PET-OMAD-S (machine-learned potential) predicts that Sb2Ga2PAs3 (space group F-43m) has a volume of 27.1 Å³ per atom.